1. orthorhombic BaAc2TiN4 (barium actinium titanium nitride) (Cmcm): r2SCAN meta-GGA conventional cell volume 634.6 Å³, number of formula units Z 4